Calculated properties

TlPaOBr4 [C2/m, No. 12] was studied in r²SCAN+rVV10, where its average Bader volume per Tl atom equals 30.7 Å^3, its average Bader volume per Pa atom equals 17.9 Å^3, its average Bader volume per O atom equals 16.3 Å^3 and its average Bader volume per Br atom equals 36.7 Å^3.

Within DFT-LDA, Ga2AlP2As [P-3m1, No. 164] (remark: doubtful: it includes the strain energy of another functional's geometry) is found to have an E_f of -0.15 eV atom⁻¹.

Within r2SCAN meta-GGA, a VGe2/ZnSe(001) Schottky contact is found to have an interface energy of 1.06 J m⁻².

Within r2SCAN meta-GGA, Ce2TcNi3Si4 [P-4m2] is found to have a distance between the nearest nickel and silicon atoms of 2.33 Å, a distance between the nearest technetium and silicon atoms of 2.39 Å and a distance between the nearest cerium and silicon atoms of 3.09 Å.

Within r2SCAN meta-GGA, Ta4NiCo [I422] is found to have a density of states within about 0.2 eV of the Fermi energy of 0.883 states/eV per atom.

Sn2GeSi3N8 [C2/m, No. 12] was studied in DD-PBE0, where its theoretical largest spacing between adjacent energy levels near the Fermi level equals 2.424 eV and its theoretical electronic gap between occupied and empty levels equals 2.424 eV.

LaCeNi2Bi2 [P-4m2, No. 115] was studied in r2SCAN meta-GGA, where its density of states within about 0.2 eV of the Fermi energy equals 0.332 states/eV per atom, its near-EF spin polarization equals 66.97 % and its highest spin magnetic moment among all atomic sites equals 0.888 μB.

Within r2SCAN meta-GGA, TiCoRh4Zn2 [P4/mmm, No. 123] is found to have a (ρλ)_max (worst transport axis) of 40.7 ×10⁻¹⁶ Ω m².

ordered Cd0.2Zn0.8S [P3m1, No. 156] was studied in r2SCAN meta-GGA, where its V/N equals 20.7 A^3/atom.

AuCu4 [I4/m, No. 87] was studied in PET-OMAD-S (machine-learned potential), where its lowest q = 0 optical phonon frequency ν_opt (minus sign if imaginary) equals 120.6 cm⁻¹.

Within r2SCAN meta-GGA, AuIn [P6_3/mmc, No. 194] is found to have a CIELAB lightness of 90, an a* of 0.00, a color parameter b* of 0.00 and a chroma C* of 0.00.

Within r2SCAN meta-GGA, a Nb3In/O-terminated diamond(111) Schottky contact is found to have an interface energy of -4.00 J m⁻².

Within HSE06 hybrid DFT, CsLaTe2 [R3m, No. 160] (-1.2% [11-20] uniaxial strain) is found to have a theoretical min. direct gap of 2.760 eV, an E_strained − E_unstrained of 0.678 meV/atom and an axial stress under uniaxial loading (tensile positive) of -0.414 GPa.

Within r2SCAN meta-GGA, Ti4InSnC2 [P-6m2, No. 187] is found to have a distance between the nearest titanium and carbon atoms of 2.12 Å, a distance between the nearest titanium and tin atoms of 2.96 Å and a distance between the nearest titanium and indium atoms of 3.02 Å.

Within r2SCAN meta-GGA, RbBe2F5 [C2, No. 5] (shear strain of +6.75% between the [001] and [010] directions) (remark: without LO-TO splitting) is found to have an ω_max(Γ) of 971 cm⁻¹.

SiSeS [Cmmm, No. 65] was studied in r²SCAN+rVV10, where its effective mass of electrons equals 0.34 m_e.